Computed values

compound, symmetry, case, method, result
CaCdSn(10-10) surface, No. 189, "outermost layer Ca, subsurface Sn", r²SCAN, surface energy 0.91 J/m²
"Bi0.5La0.5ScO3–NaSb0.5Ta0.5O3 heterointerface, pseudomorphic on GdScO3(001)", -, -, a dielectric-dependent hybrid+SOC, hole barrier from the first layer into the second 1.27 eV; calculated first layer's gap 3.79 eV; calculated second layer's gap 4.88 eV
LiPaZrSe4, No. 74, -, HSE, calculated band gap 0.00 eV
La3MnAlS7, No. 173, -, r²SCAN, mean linear thermal expansion (100 K) 6.9 ppm/K; mean linear thermal expansion (200 K) 9.9 ppm/K; mean linear thermal expansion (300 K) 10.7 ppm/K; mean linear thermal expansion (400 K) 11.1 ppm/K; mean linear thermal expansion (500 K) 11.3 ppm/K; mean linear thermal expansion (700 K) 11.4 ppm/K